| Crystal | Symmetry | Theory | Remark | Result |
|---|---|---|---|---|
| Au2BaSiTe4 | I222, No. 23 | r2SCANh | - | unit cell volume (Z = 2) 540.0 Å³ |
| scandium tribromide | C2/m, No. 12 | r2SCAN+rVV10 | - | unit cell volume 482.7 Å³; number of formula units Z 4 |
| BaV2O6·H2O | P212121 | revPBE | it relaxed far from the starting structure | unit cell volume 758.9 Å³; number of atoms in the cell 48 |
| Al5Ba5Pb | P-6m2, No. 187 | r²SCAN | - | unit cell volume (11 atoms) 360.6 Å³ |
| rock-salt TiN | Fm-3m | r²SCAN | - | unit cell volume (8 atoms) 75.76 Å³ |
| Ca2CdO3 | Immm, No. 71 | optB88-vdW | - | unit cell volume (Z = 2) 163.5 Å³ |
| CN2Ti3 | Cmcm, No. 63 | PET-OMat-S (machine-learned potential) | - | unit cell volume 235.2 Å³; number of formula units Z 4 |
| F6FeSc | R-3, No. 148 | r2SCAN+U | - | unit cell volume (hexagonal axes) 336.0 Å³; number of atoms in the cell 24; volume per atom 14.00 Å³ |
| AsBa2F2PRu2 | Imma, No. 74 | PET-MAD-S 1.6 (machine-learned potential) | - | unit cell volume 643.7 Å³; number of formula units Z 4 |
| Rn | P6_3/mmc, No. 194 | LDA | - | unit cell volume 108.5 Å³; number of atoms in the cell 2 |
| CrWN2 | P-3m1 | PBE | doubtful | unit cell volume 36.95 Å³; number of atoms in the cell 4; volume per atom 9.237 Å³ |
| As3Sn4 | R-3m, No. 166 | PBEsol | - | unit cell volume (hexagonal axes) 517.9 Å³; number of atoms in the cell 21; volume per atom 24.66 Å³ |
| boron monosulfide | C2/m, No. 12 | r2SCAN+rVV10 | - | unit cell volume (24 atoms) 344.2 Å³ |
| AlScSe5Zr | C2/m, No. 12 | r2SCAN+rVV10 | - | unit cell volume 813.1 Å³; number of formula units Z 4 |
| beryllium carbonate | P3_121, No. 152 | r2SCAN+rVV10 | - | unit cell volume (15 atoms) 128.2 Å³ |
| CsBeVS4 | I-4 | r2SCAN+rVV10 | - | unit cell volume 349.4 Å³; number of formula units Z 2 |
| CdMgSTe | R3m, No. 160 | revTPSS | - | unit cell volume (hexagonal axes) 346.6 Å³; number of formula units Z 3; volume per atom 28.89 Å³ |
| Sr2CdBr6 | P21/c | r2SCAN+rVV10 | - | unit cell volume 543.2 Å³; number of formula units Z 2 |
| Si3Sn | P3m1, No. 156 | PBEsol | - | unit cell volume 279.0 Å³; number of formula units Z 3 |
| Mn3Ni7 | C2/m, No. 12 | PBEsol | not the ground state | unit cell volume (Z = 2) 217.9 Å³; volume per atom 10.89 Å³ |
| Sr4Ti3MoO12 | C2/m | r2SCAN+U | - | unit cell volume 488.4 Å³; number of atoms in the cell 40 |
| GaSi2Y2 | P4/mbm, No. 127 | optPBE-vdW | - | unit cell volume 210.2 Å³; number of atoms in the cell 10; volume per atom 21.02 Å³ |
| copper(I) gallium oxide | P4mm, No. 99 | PBE+D3(BJ) | - | unit cell volume 49.08 Å³; number of atoms in the cell 4 |
| AlFO3Sr2 | P4/nmm, No. 129 | r²SCAN | - | unit cell volume 183.3 Å³; number of atoms in the cell 14 |
| CsLuSeTe | R3m, No. 160 | optB88-vdW | - | unit cell volume (hexagonal axes, Z = 3) 413.3 Å³; volume per atom 34.45 Å³ |
| Co10SnB3 | Fm-3m | r²SCAN | - | unit cell volume (112 atoms) 1145 Å³; volume per atom 10.22 Å³ |
| Pb3CdS4 | R-3m | r²SCAN | - | unit cell volume (hexagonal axes) 598.3 Å³; number of formula units Z 3 |
| BrH3K4 | Pmmm, No. 47 | PET-MAD-S 1.6 (machine-learned potential) | - | unit cell volume (Z = 1) 217.1 Å³ |
| AlGaO2 | R-3m, No. 166 | r²SCAN | - | unit cell volume (hexagonal axes) 123.6 Å³; number of formula units Z 3; volume per atom 10.30 Å³ |
| Hf2Ti2BiSb | I4mm | SevenNet-0 (machine-learned potential) | - | unit cell volume (Z = 2) 253.0 Å³; volume per atom 21.09 Å³ |
| Al2AsN | Pmma, No. 51 | BEEF-vdW | - | unit cell volume 126.8 Å³; number of atoms in the cell 8 |
| Ta2Mo5 | I4/mmm | vdW-DF3-opt1 | - | unit cell volume 224.7 Å³; number of formula units Z 2 |